Li4Bi4SeS3 (Cm); DFT (PBEsol); energy of mixing ΔE_mix (reference states: LiBiS and LiBiSe, both in space group P21/m) 0.413 meV/atom